Computed values

Formula & Symmetry & System & Functional & Result \\
\hline
PuGa$_2$ & P6/mmm, hexagonal & under biaxial strain of +1.5% in the (11$\bar{2}$0) plane & mTASK & net magnetic moment 2.03 μB/atom \\
HfZr2Pd4As4 & Pm & holes & HSE06+SOC & Seebeck coefficient at 300 K (doping 1e+18 per cm³) -4 μV/K; Seebeck coefficient at 300 K (doping 1e+19 per cm³) -4 μV/K; Seebeck coefficient at 300 K (doping 1e+20 per cm³) -1 μV/K; Seebeck coefficient at 300 K (doping 1e+21 per cm³) 23 μV/K \\